Compound, Space group, Theory, States at Fermi level with spin-orbit coupling [per eV per atom]
Au1 Ga1 Mn1, P-6m2, r2SCAN meta-GGA, 0.33